DFT results

AgAlSSe (space group Cc), interstitial H atom, in the growth limit that most favours this defect
functional: r²SCAN with HSE06 band edges
E_f(q = +1, E_F = E_VBM): 0.35 eV
E_f(q = 0, E_F = E_VBM): 2.36 eV
E_f(q = -1, E_F = E_VBM): 3.61 eV

Cu4S16Zr7 (space group R3m), P-on-S substitution, 9b site (0.17, 0.83, 0.26), under growth conditions most favorable to the defect
functional: r²SCAN with HSE06 band edges
E_f(q = +1, E_F = E_VBM): 0.81 eV
E_f(q = 0, E_F = E_VBM): 1.50 eV
E_f(q = -1, E_F = E_VBM): 2.27 eV

spinel In2O4Zn (space group Fd-3m), interstitial H atom, in the growth limit that most favours this defect
functional: r²SCAN with HSE06 band edges
E_f(q = +1, E_F = E_VBM): -1.63 eV
E_f(q = 0, E_F = E_VBM): 1.30 eV

Sr2NF (space group Fd-3m), interstitial N, in the growth that favours it most
functional: r²SCAN with HSE06 band edges
E_f(q = 0, E_F = E_VBM): 1.59 eV
E_f(q = -1, E_F = E_VBM): 3.27 eV

O3Te (space group R-3c), Te self-interstitial, in equilibrium with the competing phases the host would decompose into
functional: r²SCAN with HSE06 band edges
E_f(q = +6, E_F = E_VBM): -5.61 eV
E_f(q = +5, E_F = E_VBM): -5.04 eV
E_f(q = +4, E_F = E_VBM): -4.45 eV

RbZn(HSeO3)2Cl (space group P2/c), interstitial O, in the growth that favours it most
functional: r²SCAN with HSE06 band edges
E_f(q = +1, E_F = E_VBM): 1.31 eV
E_f(q = 0, E_F = E_VBM): 2.39 eV
E_f(q = -1, E_F = E_VBM): 4.36 eV
E_f(q = -2, E_F = E_VBM): 7.74 eV

AgZn3InS5 (space group P1), N on S's site, site 1a at 0.86 0.13 0.4, in the growth that favours it most
functional: r²SCAN with HSE06 band edges
E_f(q = +1, E_F = E_VBM): 3.99 eV
E_f(q = 0, E_F = E_VBM): 4.11 eV
E_f(q = -1, E_F = E_VBM): 4.28 eV

AgCdInS3 (space group Cm), Ag vacancy, in the growth limit that most favours this defect
functional: r²SCAN+rVV10 with HSE06 band edges
remark: further charges may be stable
E_f(q = +1, E_F = E_VBM): 1.41 eV
E_f(q = -1, E_F = E_VBM): 1.39 eV

ordered In0.125Al0.875N (space group Cm), Al vacancy, 2a position, fractional coordinates 0.09, 0, 0.67, equilibrated with the crystal's decomposition phases
functional: r²SCAN with HSE06 band edges
E_f(q = +2, E_F = E_VBM): 4.97 eV
E_f(q = -2, E_F = E_VBM): 10.19 eV
E_f(q = -3, E_F = E_VBM): 13.06 eV

Mg3N2 (space group Ia-3), interstitial Li atom, in the growth limit that most favours this defect
functional: r²SCAN with HSE06 band edges
E_f(q = +1, E_F = E_VBM): -1.83 eV
E_f(q = 0, E_F = E_VBM): 0.89 eV

c-N4Zr3, Sc-on-Zr substitution, in equilibrium with the competing phases the host would decompose into
functional: r²SCAN with HSE06 band edges
E_f(q = 0, E_F = E_VBM): 1.61 eV
E_f(q = -1, E_F = E_VBM): 1.62 eV

BLa3N2O3 (space group Pnma), O vacancy, 4c site (0.4, 0.25, 0.42), most favorable growth conditions for this defect
functional: r²SCAN with HSE06 band edges
remark: further charges may be stable
E_f(q = +2, E_F = E_VBM): -3.59 eV
E_f(q = +1, E_F = E_VBM): -1.51 eV

P2S7 (space group P2_1/c), P vacancy, Wyckoff site 4e at 0.34, 0.71, 0.82, growth conditions giving the lowest defect formation energy
functional: r²SCAN+rVV10 with HSE06 band edges
remark: From another starting structure this defect rearranged the whole cell, so a lower form exists, its energies are upper limits, and its levels may be wrong
E_f(q = +1, E_F = E_VBM): 0.02 eV
E_f(q = 0, E_F = E_VBM): 1.28 eV
E_f(q = -1, E_F = E_VBM): 2.81 eV

Ag10O13Si4 (space group P-1), Cl-on-O substitution, Wyckoff 2i, x = 0.18, y = 0.12, z = 0.22, at equilibrium with the decomposition phases
functional: r²SCAN with HSE06 band edges
remark: further charges may be stable
E_f(q = +1, E_F = E_VBM): 1.26 eV
E_f(q = 0, E_F = E_VBM): 2.84 eV

Al2SiTe (space group I-42d), interstitial Te, in the growth that favours it most
functional: r²SCAN+rVV10 with HSE06 band edges
E_f(q = +2, E_F = E_VBM): 2.20 eV
E_f(q = +1, E_F = E_VBM): 2.85 eV
E_f(q = 0, E_F = E_VBM): 3.11 eV
E_f(q = -1, E_F = E_VBM): 4.79 eV
E_f(q = -2, E_F = E_VBM): 5.99 eV

GeMg2O4 (space group Imma), Sb-on-Ge substitution, in the growth limit that most favours this defect
functional: r²SCAN with HSE06 band edges
remark: further charges may be stable
E_f(q = +1, E_F = E_VBM): -2.88 eV
E_f(q = -1, E_F = E_VBM): 6.06 eV

CsCuS4 (space group P2_12_12_1), Cu vacancy, in the growth limit that most favours this defect
functional: r²SCAN+rVV10 with HSE06 band edges
remark: From another starting structure this defect rearranged the whole cell, so a lower form exists, its energies are upper limits, and its levels may be wrong
E_f(q = +1, E_F = E_VBM): 0.09 eV
E_f(q = 0, E_F = E_VBM): 0.59 eV
E_f(q = -1, E_F = E_VBM): 1.51 eV

ordered In0.5Ga0.5N (space group I-42d), Ga self-interstitial, in equilibrium with the competing phases the host would decompose into
functional: r²SCAN with HSE06 band edges
remark: further charges may be stable
E_f(q = +2, E_F = E_VBM): 1.99 eV
E_f(q = +1, E_F = E_VBM): 3.45 eV
E_f(q = 0, E_F = E_VBM): 4.93 eV

BaCuSeF (space group P4/nmm), Pm on Cu's site, in the growth that favours it most
functional: r²SCAN with HSE06 band edges
E_f(q = -4, E_F = E_VBM): 15.45 eV

FeSi2 (space group Cmce), N on Si's site, site 16g at 0.13 0.23 0.45, in the growth that favours it most
functional: r²SCAN with HSE06 band edges
E_f(q = +1, E_F = E_VBM): 4.37 eV
E_f(q = 0, E_F = E_VBM): 4.74 eV
E_f(q = -1, E_F = E_VBM): 5.42 eV
E_f(q = -3, E_F = E_VBM): 7.38 eV

4H-CSi, Sr-on-C substitution, at (0, 0, 0.19) on Wyckoff site 2a, growth optimized to form this defect
functional: r²SCAN with HSE06 band edges
remark: further charges may be stable
E_f(q = +4, E_F = E_VBM): 5.99 eV
E_f(q = +3, E_F = E_VBM): 6.60 eV
E_f(q = +2, E_F = E_VBM): 8.24 eV
E_f(q = +1, E_F = E_VBM): 10.26 eV
E_f(q = 0, E_F = E_VBM): 13.15 eV
E_f(q = -1, E_F = E_VBM): 15.78 eV

ordered Sc0.25Ga0.75N (space group Cm), O-on-N substitution, at (0.56, 0, 0.24) on Wyckoff site 2a, growth optimized to form this defect
functional: r²SCAN with HSE06 band edges
remark: further charges may be stable
E_f(q = +1, E_F = E_VBM): -2.09 eV
E_f(q = 0, E_F = E_VBM): 1.27 eV
E_f(q = -1, E_F = E_VBM): 5.17 eV

GeSc2Te4 (space group C2/m), Pm-on-Sc substitution, in the growth limit that most favours this defect
functional: r²SCAN+rVV10 with HSE06 band edges
E_f(q = 0, E_F = E_VBM): 0.56 eV

Sr6Y2Ga4O15 (space group C2), Mn on Ga's site, site 4c at 0.01 0.51 0.23, in the growth that favours it most
functional: r²SCAN with HSE06 band edges
remark: further charges may be stable
E_f(q = +2, E_F = E_VBM): -4.04 eV
E_f(q = +1, E_F = E_VBM): -1.74 eV
E_f(q = -1, E_F = E_VBM): 4.27 eV
E_f(q = -2, E_F = E_VBM): 9.32 eV
E_f(q = -3, E_F = E_VBM): 13.39 eV
E_f(q = -4, E_F = E_VBM): 18.57 eV